DFT results

BLYP gives BaSm2Ti4O12 (space group Pm) a formation energy per atom of -3.33 eV atom⁻¹.